r²SCAN+rVV10 gives orthorhombic W2SeS3 in No. 64 a total magnetization per formula unit of 0.00 μB.
r2SCAN predicts that orthorhombic LaPd2Pb in No. 51 has a total magnetization per formula unit of 0.00 μB.
HSE06+D3(BJ) predicts that trigonal ZrTiVS6 in No. 156 (remark: another spin order may be lower) has a total magnetization per formula unit of 1.01 μB.
r2SCAN predicts that trigonal Ni2BeSi2 in No. 164 has a total magnetization per formula unit of 0.00 μB.
r2SCAN gives hexagonal Zr3Be4Te in No. 187 a total magnetization per formula unit of 0.00 μB.
r2SCAN predicts that tetragonal LaMg6Ge2 in No. 123 has a total magnetization per formula unit of 0.00 μB.
r²SCAN+rVV10 predicts that RbOsCl6 in R-3m has a total magnetization per formula unit of 0.00 μB.
r2SCAN predicts that BaPt2Al in Pnma has a total magnetization per formula unit of 0.00 μB.